Calculations on VCrCoIr in Pmmm with DFT-r2SCAN yield a magnetic moment of 0.00 μB per atom.

With DFT-PBEsol, we obtain for Al3BP4 in R3m a density of 2.458 g/cm³, a mean distance to the nearest neighbour of 2.214 Å, a lattice constant a of 3.699 Å, a lattice constant c of 36.89 Å and a mean distance from the P site to its first shell of neighbours of 2.274 Å.